Calculations on Cu2NiY8 [C2/m, No. 12] with DFT (r2SCAN) yield a formation energy relative to the convex hull of 51 meV per atom, a cohesive energy of 4.24 eV atom⁻¹, a total DOS at the Fermi energy of 0.76 per eV per atom, a γ_band of 19.7 mJ/(mol K²) and a D_calc of 5.25 g/cm^3. Measurements on Cu3As (I-43d) find a density of 7.93 g/cm³ (domeykite, calculated from X-ray cell). With DFT (r2SCAN), we obtain for Cu3As [I-43d] a formation energy relative to the convex hull of 7 meV per atom, a cohesive energy of 3.63 eV atom⁻¹, a total DOS at the Fermi energy of 0.20 per eV per atom, a γ_band of 1.84 mJ/(mol K²) and a D_calc of 8.04 g/cm^3. With DFT (r2SCAN), we obtain for AgPt6V [P4/mmm, No. 123] a formation energy relative to the convex hull of 9 meV per atom, a cohesive energy of 5.51 eV atom⁻¹, a total DOS at the Fermi energy of 1.05 per eV per atom, a γ_band of 19.68 mJ/(mol K²), a D_calc of 18.25 g/cm^3 and a heat of formation with spin-orbit effects included of -0.284 eV atom⁻¹. Calculations on VMnAl2 [F-43m] with DFT (r2SCAN) yield a formation energy relative to the convex hull of 59 meV per atom, a cohesive energy of 4.06 eV atom⁻¹, a total DOS at the Fermi energy of 0.48 per eV per atom, a γ_band of 4.52 mJ/(mol K²) and a D_calc of 4.78 g/cm^3. With DFT (r2SCAN), we obtain for Al2Ni3Mn [P-3m1, No. 164] a formation energy relative to the convex hull of 10 meV per atom, a cohesive energy of 4.61 eV atom⁻¹, a total DOS at the Fermi energy of 0.53 per eV per atom, a γ_band of 7.44 mJ/(mol K²) and a D_calc of 6.64 g/cm^3. With r2SCAN+rVV10, we obtain for Bi2AuPdBa [P21/m, No. 11] a formation energy relative to the convex hull of 25 meV per atom, a cohesive energy of 3.76 eV atom⁻¹, a total DOS at the Fermi energy of 0.39 per eV per atom, a γ_band of 4.60 mJ/(mol K²), a D_calc of 10.55 g/cm^3 and a heat of formation with spin-orbit effects included of -0.621 eV atom⁻¹. With DFT (r2SCAN), we obtain for AuBa [Fm-3m, No. 225] a formation energy relative to the convex hull of 31 meV per atom, a cohesive energy of 3.49 eV atom⁻¹, a total DOS at the Fermi energy of 0.64 per eV per atom, a γ_band of 3.00 mJ/(mol K²), a D_calc of 7.54 g/cm^3 and a heat of formation with spin-orbit effects included of -0.736 eV atom⁻¹. With DFT (r2SCAN), we obtain for Al2Cu7Y3 [R-3m, No. 166] a formation energy relative to the convex hull of 66 meV per atom, a cohesive energy of 4.18 eV atom⁻¹, a total DOS at the Fermi energy of 0.61 per eV per atom, a γ_band of 17.3 mJ/(mol K²) and a D_calc of 6.55 g/cm^3. With DFT (r2SCAN), we obtain for Cu6Pd5Fe [Immm, No. 71] a formation energy relative to the convex hull of 62 meV per atom, a cohesive energy of 4.12 eV atom⁻¹, a total DOS at the Fermi energy of 0.50 per eV per atom, a γ_band of 14.3 mJ/(mol K²) and a D_calc of 10.23 g/cm^3. Calculations on Fr3Au4 [Cmcm] with DFT (r2SCAN) yield a formation energy relative to the convex hull of 11 meV per atom, a total DOS at the Fermi energy of 0.20 per eV per atom, a γ_band of 3.22 mJ/(mol K²), a D_calc of 9.82 g/cm^3 and a heat of formation with spin-orbit effects included of -0.277 eV atom⁻¹. Calculations on NbCuSn [Pnma] with DFT (r2SCAN) yield a formation energy relative to the convex hull of 60 meV per atom, a cohesive energy of 4.58 eV atom⁻¹, a total DOS at the Fermi energy of 0.11 per eV per atom, a γ_band of 0.78 mJ/(mol K²), a D_calc of 8.91 g/cm^3 and a heat of formation with spin-orbit effects included of -0.052 eV atom⁻¹. Calculations on Sc8NiCu2 [C2/m] with DFT (r2SCAN) yield a formation energy relative to the convex hull of 19 meV per atom, a cohesive energy of 4.25 eV atom⁻¹, a total DOS at the Fermi energy of 0.57 per eV per atom, a γ_band of 14.6 mJ/(mol K²) and a D_calc of 4.10 g/cm^3. Calculations on SrPt2Al2 [I4/mmm] with DFT (r2SCAN) yield a formation energy relative to the convex hull of 0.0 meV per atom, a cohesive energy of 5.14 eV atom⁻¹, a total DOS at the Fermi energy of 0.41 per eV per atom, a γ_band of 4.85 mJ/(mol K²), a D_calc of 8.91 g/cm^3 and a heat of formation with spin-orbit effects included of -1.050 eV atom⁻¹. With DFT (r2SCAN), we obtain for Sn2Pd3Ni [Ibam, No. 72] a formation energy relative to the convex hull of 61 meV per atom, a cohesive energy of 4.29 eV atom⁻¹, a total DOS at the Fermi energy of 0.21 per eV per atom, a γ_band of 3.00 mJ/(mol K²), a D_calc of 10.16 g/cm^3 and a heat of formation with spin-orbit effects included of -0.375 eV atom⁻¹. Calculations on BiScS2 [R-3m] with DFT (r2SCAN) yield a formation energy relative to the convex hull of 50 meV per atom, a cohesive energy of 4.47 eV atom⁻¹, a total DOS at the Fermi energy of 0.14 per eV per atom, a γ_band of 1.32 mJ/(mol K²), a D_calc of 5.34 g/cm^3 and a heat of formation with spin-orbit effects included of -1.400 eV atom⁻¹. Calculations on Os2TlO2Cl6 [C2/m, No. 12] with r2SCAN+rVV10 yield a formation energy relative to the convex hull of 0.0 meV per atom, a cohesive energy of 3.97 eV atom⁻¹, a total DOS at the Fermi energy of 0.38 per eV per atom, a γ_band of 9.8 mJ/(mol K²), a D_calc of 6.09 g/cm^3 and a heat of formation with spin-orbit effects included of -0.957 eV atom⁻¹. Calculations on SnNiNb [P63/mmc, No. 194] with DFT (r2SCAN) yield a formation energy relative to the convex hull of 122 meV per atom, a cohesive energy of 4.95 eV atom⁻¹, a total DOS at the Fermi energy of 0.68 per eV per atom, a γ_band of 4.83 mJ/(mol K²), a D_calc of 9.18 g/cm^3 and a heat of formation with spin-orbit effects included of -0.166 eV atom⁻¹. With DFT (r2SCAN), we obtain for MnCu2Zn8 [P-1] a formation energy relative to the convex hull of 61 meV per atom, a cohesive energy of 2.11 eV atom⁻¹, a total DOS at the Fermi energy of 0.29 per eV per atom, a γ_band of 7.6 mJ/(mol K²) and a D_calc of 7.93 g/cm^3. Calculations on La4SrTe5 [C2/m, No. 12] with r2SCAN+rVV10 yield a formation energy relative to the convex hull of 18 meV per atom, a cohesive energy of 5.00 eV atom⁻¹, a total DOS at the Fermi energy of 0.55 per eV per atom, a γ_band of 12.9 mJ/(mol K²), a D_calc of 6.22 g/cm^3 and a heat of formation with spin-orbit effects included of -1.857 eV atom⁻¹. With DFT (r2SCAN), we obtain for Sn6Rh4Mg [I-42m, No. 121] a formation energy relative to the convex hull of 9 meV per atom, a cohesive energy of 4.37 eV atom⁻¹, a total DOS at the Fermi energy of 0.24 per eV per atom, a γ_band of 6.3 mJ/(mol K²), a D_calc of 8.34 g/cm^3 and a heat of formation with spin-orbit effects included of -0.457 eV atom⁻¹. With DFT (r2SCAN), we obtain for Ni5YGe2 [Immm, No. 71] a formation energy relative to the convex hull of 54 meV per atom, a cohesive energy of 4.81 eV atom⁻¹, a total DOS at the Fermi energy of 0.59 per eV per atom, a γ_band of 11.20 mJ/(mol K²) and a D_calc of 7.95 g/cm^3. With DFT (r2SCAN), we obtain for NbRhZn [P-62m] a formation energy relative to the convex hull of 45 meV per atom, a cohesive energy of 4.87 eV atom⁻¹, a total DOS at the Fermi energy of 0.82 per eV per atom, a γ_band of 5.82 mJ/(mol K²) and a D_calc of 9.63 g/cm^3. Calculations on Sn8Ni3Mg4 [P-4m2, No. 115] with DFT (r2SCAN) yield a formation energy relative to the convex hull of 103 meV per atom, a cohesive energy of 3.21 eV atom⁻¹, a total DOS at the Fermi energy of 0.48 per eV per atom, a γ_band of 16.9 mJ/(mol K²), a D_calc of 6.29 g/cm^3 and a heat of formation with spin-orbit effects included of -0.086 eV atom⁻¹. With DFT (r2SCAN), we obtain for Rh2BaAs2 [C2/c, No. 15] a formation energy relative to the convex hull of 42 meV per atom, a cohesive energy of 4.63 eV atom⁻¹, a total DOS at the Fermi energy of 0.44 per eV per atom, a γ_band of 5.15 mJ/(mol K²) and a D_calc of 7.40 g/cm^3. With r2SCAN+rVV10, we obtain for K2BH4 [P21/m, No. 11] a formation energy relative to the convex hull of 33 meV per atom, a cohesive energy of 2.86 eV atom⁻¹, a total DOS at the Fermi energy of 0.12 per eV per atom, a γ_band of 2.03 mJ/(mol K²) and a D_calc of 1.07 g/cm^3. Measurements on NbH (phase not stated) find a density of 7.6 g/cm³. Calculations on β-niobium monohydride (NbH) with DFT (r2SCAN) yield a formation energy relative to the convex hull of 0.0 meV per atom, a cohesive energy of 4.66 eV atom⁻¹, a total DOS at the Fermi energy of 0.25 per eV per atom, a γ_band of 1.18 mJ/(mol K²) and a D_calc of 7.51 g/cm^3. Calculations on CuTi6C4 [Cmcm, No. 63] with DFT (r2SCAN) yield a formation energy relative to the convex hull of 28 meV per atom, a cohesive energy of 6.47 eV atom⁻¹, a total DOS at the Fermi energy of 0.37 per eV per atom, a γ_band of 9.7 mJ/(mol K²) and a D_calc of 5.14 g/cm^3. Calculations on GaInAg14 [Amm2, No. 38] with DFT (r2SCAN) yield a formation energy relative to the convex hull of 18 meV per atom, a cohesive energy of 2.84 eV atom⁻¹, a total DOS at the Fermi energy of 0.29 per eV per atom, a γ_band of 10.9 mJ/(mol K²) and a D_calc of 10.04 g/cm^3. With DFT (r2SCAN), we obtain for Al3CuPt2Zr3 [P-62m, No. 189] a formation energy relative to the convex hull of 38 meV per atom, a cohesive energy of 5.68 eV atom⁻¹, a total DOS at the Fermi energy of 0.50 per eV per atom, a γ_band of 10.62 mJ/(mol K²), a D_calc of 8.58 g/cm^3 and a heat of formation with spin-orbit effects included of -0.891 eV atom⁻¹. Calculations on Sn2GaPd3 [Cmcm, No. 63] with DFT (r2SCAN) yield a formation energy relative to the convex hull of 53 meV per atom, a cohesive energy of 4.11 eV atom⁻¹, a total DOS at the Fermi energy of 0.34 per eV per atom, a γ_band of 4.86 mJ/(mol K²), a D_calc of 9.23 g/cm^3 and a heat of formation with spin-orbit effects included of -0.496 eV atom⁻¹. Calculations on Pd5Fe2Mn [Pbam, No. 55] with DFT (r2SCAN) yield a formation energy relative to the convex hull of 37 meV per atom, a cohesive energy of 4.36 eV atom⁻¹, a total DOS at the Fermi energy of 0.40 per eV per atom, a γ_band of 7.44 mJ/(mol K²) and a D_calc of 10.06 g/cm^3. Calculations on Ti2PdN [P63/mmc] with DFT (r2SCAN) yield a formation energy relative to the convex hull of 53 meV per atom, a cohesive energy of 5.81 eV atom⁻¹, a total DOS at the Fermi energy of 0.78 per eV per atom, a γ_band of 7.36 mJ/(mol K²) and a D_calc of 7.09 g/cm^3.